Simulation summary

- ZrRh5In4 (space group P4/mmm): r2SCAN unit cell volume (10 atoms) 167.3 Å³
- Ca4H3F5 (space group P-43m): r2SCAN unit cell volume 161.0 Å³, number of formula units Z 1
- La5As4Bi (space group I4/mmm): r2SCAN cell volume V 623.6 Å³, number of formula units Z 2, volume per atom 31.18 Å³
- Y3GaC (space group Pm-3m): PET-MAD-S 1.6 (machine-learned potential) unit cell volume 113.8 Å³, number of formula units Z 1, volume per atom 22.76 Å³
- AlN (aluminum nitride) (space group Pa-3): MEAM (force field) unit cell volume (Z = 8) 170.0 Å³
- Sn3GeSi3 (space group Cm): GFN1-xTB (tight binding) volume of the conventional unit cell (Z = 4) 743.9 Å³
- HgPb2Sn3Te5Se (space group Cm): PET-MAD-S 1.6 (machine-learned potential) unit cell volume 771.5 Å³, number of formula units Z 2
- δ-tungsten mononitride (space group P-6m2): PBEsol cell volume 20.15 Å³, number of formula units Z 1
- AlGa3Sb3P (space group R3m): optB88-vdW unit cell volume (hexagonal axes) 667.4 Å³, number of atoms in the cell 24
- Sr2SnNbO6 (space group P4/mmm): PBE volume of the conventional unit cell 138.9 Å³, number of formula units Z 1
- TaRh2Zn (space group I4/mmm): PBEsol cell volume 114.5 Å³, number of formula units Z 2, volume per atom 14.31 Å³
- ZrSn3GeC3 (space group R3m): PET-MAD-S 1.6 (machine-learned potential) unit-cell volume (hexagonal axes) 453.5 Å³, number of formula units Z 3